Simulation summary

Task: estimate the r2SCAN+U result for Ti4Ca4O11 (space group Pm).
Answer: average Bader volume per Ca atom 11.7 Å^3, average Bader volume per Ti atom 8.8 Å^3 and average Bader volume per O atom 13.1 Å^3

Task: estimate the r2SCAN result for Ni6La6P17 (space group I-43m).
Answer: average Bader volume per La atom 21.2 Å^3, average Bader volume per Ni atom 13.5 Å^3 and average Bader volume per P atom 18.9 Å^3

Task: estimate the r2SCAN+rVV10 result for C6H16Cl2N4O10 (space group P21/c).
Answer: average Bader volume per C atom 6.7 Å^3, average Bader volume per H atom 4.2 Å^3, average Bader volume per O atom 16.2 Å^3, average Bader volume per N atom 12.6 Å^3 and average Bader volume per Cl atom 5.4 Å^3

Task: estimate the r2SCAN result for AlHf4C2O (space group P-6m2).
Answer: average Bader volume per Hf atom 13.1 Å^3, average Bader volume per Al atom 23.2 Å^3, average Bader volume per C atom 13.3 Å^3 and average Bader volume per O atom 12.6 Å^3

Q: What does r2SCAN give for Rh2MgSb (space group P4/mmm)?
A: The average Bader volume per Mg atom is 5.1 Å^3, the average Bader volume per Rh atom is 19.5 Å^3 and the average Bader volume per Sb atom is 18.8 Å^3.

Task: estimate the r2SCAN result for Ga2CrV5 (space group I4/mmm).
Answer: average Bader volume per V atom 11.9 Å^3, average Bader volume per Cr atom 13.7 Å^3 and average Bader volume per Ga atom 16.8 Å^3

Task: estimate the r2SCAN result for Zn6La5Ca (space group Cmmm).
Answer: average Bader volume per Ca atom 15.4 Å^3, average Bader volume per La atom 25.9 Å^3 and average Bader volume per Zn atom 28.2 Å^3

Task: estimate the r2SCAN+rVV10 result for GaC4N2H4I3 (space group P-1).
Answer: average Bader volume per Ga atom 14.2 Å^3, average Bader volume per C atom 9.9 Å^3, average Bader volume per N atom 14.8 Å^3, average Bader volume per H atom 6.1 Å^3 and average Bader volume per I atom 52.6 Å^3

Q: What does r2SCAN give for CuSr2Ge3 (space group Fmmm)?
A: The average Bader volume per Sr atom is 19.9 Å^3, the average Bader volume per Cu atom is 20.4 Å^3 and the average Bader volume per Ge atom is 27.7 Å^3.

Task: estimate the r2SCAN result for Mg6LaGe2 (space group P4/mmm).
Answer: average Bader volume per La atom 24.9 Å^3, average Bader volume per Mg atom 16.8 Å^3 and average Bader volume per Ge atom 38.1 Å^3

Task: estimate the r2SCAN result for Zr6NbRh2 (space group C2/m).
Answer: average Bader volume per Zr atom 17.8 Å^3, average Bader volume per Nb atom 24.7 Å^3 and average Bader volume per Rh atom 24.1 Å^3

Q: What does r2SCAN give for Mg2Pd3Sb2 (space group R3m)?
A: The average Bader volume per Mg atom is 6.1 Å^3, the average Bader volume per Pd atom is 22.1 Å^3 and the average Bader volume per Sb atom is 26.4 Å^3.

Task: estimate the r2SCAN result for ZnPt4Ba2Sb3 (space group P-4m2).
Answer: average Bader volume per Ba atom 24.9 Å^3, average Bader volume per Pt atom 25.4 Å^3, average Bader volume per Zn atom 15.2 Å^3 and average Bader volume per Sb atom 22.5 Å^3

Task: estimate the r2SCAN+U result for PuLiF4 (space group I41/a).
Answer: average Bader volume per Li atom 3.1 Å^3, average Bader volume per Pu atom 17.3 Å^3 and average Bader volume per F atom 14.7 Å^3

Task: estimate the r2SCAN result for Ru2YBa3O9 (space group P-3m1).
Answer: average Bader volume per Ba atom 21.8 Å^3, average Bader volume per Y atom 11.6 Å^3, average Bader volume per Ru atom 10.1 Å^3 and average Bader volume per O atom 12.5 Å^3

Task: estimate the r2SCAN result for ZrHfCO (space group R3m).
Answer: average Bader volume per Hf atom 11.6 Å^3, average Bader volume per Zr atom 12.3 Å^3, average Bader volume per C atom 13.5 Å^3 and average Bader volume per O atom 12.3 Å^3